First-principles data

[HSE06] K₄Mg₃H₁₀ (I4/mmm, no. 139): computed band gap = 4.12 eV